1. (112̄0) Zr₄GaSnC₂ surface (space group P6̄m2), film 8.3 angstroms in thickness: HSE12s computed VBM–CBM gap 0.00 eV
2. InAl₃N₃P (space group Pm), ε_biax = -0.75% in the (001) plane: HSE06 computed VBM–CBM gap 0.72 eV
3. KNO₂ (space group P2₁/c): HSE06 computed VBM–CBM gap 4.49 eV
4. cubic diamond (C), uniaxially strained by -1.2% along [111]: HSE06 computed VBM–CBM gap 5.39 eV; vs experiment: unstrained C (diamond, Fd-3m): band gap 5.4 eV (0 K)